Q: What does r2SCAN give for trigonal Mg3Ag4Zn2In2 intermetallic [P-3m1]?
A: The conventional cell volume (Z = 1) is 206.0 Å³ and the volume per atom is 18.73 Å³.

Task: estimate the PBEsol result for hexagonal Ti4C2PSe [P-6m2].
Answer: volume of the unit cell 101.0 Å³ and number of atoms in the cell 8

Task: estimate the PBE result for orthorhombic PtNiAl2 intermetallic [Pmn2_1].
Answer: unit cell volume 112.5 Å³ and number of atoms in the cell 8

Q: What does HSE06+D3(BJ) give for trigonal Zr2SSeTe2 [P3m1]?
A: The unit-cell volume is 151.9 Å³ and the number of atoms in the cell is 6.

Task: estimate the PET-OMat-S (machine-learned potential) result for Fe3Ge [Fm-3m].
Answer: volume of the conventional unit cell 185.1 Å³ and number of formula units Z 4

Q: What does PBEsol give for tetragonal Mg4ZnGa intermetallic [P4/mmm]?
A: The unit cell volume (6 atoms) is 117.3 Å³.

Q: What does r2SCAN0 give for Sr(NO3)2 [Pa-3]?
A: The unit cell volume (36 atoms) is 463.7 Å³.

Q: What does PET-OMat-S (machine-learned potential) give for tetragonal WRu2In intermetallic [P4/mmm]?
A: The cell volume (4 atoms) is 64.43 Å³.

Task: estimate the revPBE+D3 result for trigonal BiTeI (bismuth telluroiodide) [P3m1].
Answer: unit cell volume 108.6 Å³ and number of formula units Z 1

Q: What does r2SCAN+rVV10 give for monoclinic sodium copper telluride (NaCuTe) [P2_1/m]?
A: The unit cell volume (6 atoms) is 132.7 Å³ and the volume per atom is 22.12 Å³.

Task: estimate the PBEsol result for orthorhombic tantalum niobium nitride (TaNb2N) [Cmmm].
Answer: unit-cell volume 116.6 Å³, number of formula units Z 2 and volume per atom 14.58 Å³

Q: What does r2SCAN give for orthorhombic bismuth aluminum oxide (BiAlO3) [Pca2_1]?
A: The cell volume (40 atoms) is 624.8 Å³.

Task: estimate the optPBE-vdW result for CdPbF6 [R-3].
Answer: unit cell volume (hexagonal axes, Z = 3) 380.9 Å³

Q: What does MACE-MPA-0 (machine-learned potential) give for hexagonal HfGa intermetallic [P-6m2]?
A: The unit cell volume (2 atoms) is 39.26 Å³.

Task: estimate the AM05 result for tetragonal NbPdGa intermetallic [I4mm].
Answer: volume of the conventional unit cell 90.96 Å³, number of formula units Z 2 and volume per atom 15.16 Å³

Task: estimate the MACE-MPA-0 (machine-learned potential) result for trigonal Li4SO3 [P3m1].
Answer: unit-cell volume 80.36 Å³ and number of formula units Z 1